r²SCAN+U run on orthorhombic Ba1 F4 Mn1 (space group Cmc2_1) finished: net magnetic moment = 0.00 μB/formula unit
r2SCAN run on tetragonal Al2 Fe1 Ga1 (space group P4_2/mnm) finished: net magnetic moment = 0.00 μB/formula unit
r2SCAN run on cubic Ag1 F6 Li1 Na2 (space group Fm-3m) finished: net magnetic moment = 0.00 μB/formula unit
r2SCAN run on orthorhombic O2 Ti1 (space group Cmce) finished: net magnetic moment = 0.00 μB/formula unit
PBEsol+U run on Mg3Nd (space group Fm-3m) (remark: doubtful: the run may have ended in a false, metastable or unconverged electronic or spin state; other calculations of this phase find no net moment) finished: net magnetic moment = 4.07 μB/formula unit
r²SCAN+rVV10 run on orthorhombic Al1 Cu1 P1 Y1 (space group Pmmn) finished: net magnetic moment = 0.00 μB/formula unit
r2SCAN run on rhombohedral N2 W1 Zn1 (space group R3m) finished: net magnetic moment = 0.00 μB/formula unit
HSE06 run on orthorhombic B4 Mn3 (space group Immm) finished: net magnetic moment = 8.04 μB/formula unit